{"compound": "clinocervantite (diantimony tetroxide)", "system": "temperature: 300", "method": "Boltzmann equation in PET-MAD, on a structure that the potential relaxed and DFT didn't", "mean lattice thermal conductivity at 300 K by the Boltzmann equation in a learned potential [W/(m K)]": 8.89, "lattice thermal conductivity in its best direction at 300 K by the Boltzmann equation in a learned potential [W/(m K)]": 11.83, "lattice thermal conductivity in its worst direction at 300 K by the Boltzmann equation in a learned potential [W/(m K)]": 7.32, "ratio of the best direction's lattice thermal conductivity to the worst's at 300 K by the Boltzmann equation in a learned potential": 1.62, "mean lattice thermal conductivity with one isotope of each element at 300 K by the Boltzmann equation in a learned potential [W/(m K)]": 8.92, "mean width of the phonons, as a share of their frequency, at 300 K by the Boltzmann equation in a learned potential [%]": 1.5}
{"compound": "cubic zirconium oxysulfide", "system": "temperature: 300, grain: 20", "method": "Boltzmann equation in PET-MAD, on a structure that the potential relaxed and DFT didn't", "mean lattice thermal conductivity at 300 K by the Boltzmann equation in a learned potential [W/(m K)]": 8.27, "lattice thermal conductivity in its best direction at 300 K by the Boltzmann equation in a learned potential [W/(m K)]": 8.27, "lattice thermal conductivity in its worst direction at 300 K by the Boltzmann equation in a learned potential [W/(m K)]": 8.27, "ratio of the best direction's lattice thermal conductivity to the worst's at 300 K by the Boltzmann equation in a learned potential": 1.00, "mean lattice thermal conductivity with one isotope of each element at 300 K by the Boltzmann equation in a learned potential [W/(m K)]": 8.45, "mean width of the phonons, as a share of their frequency, at 300 K by the Boltzmann equation in a learned potential [%]": 0.8}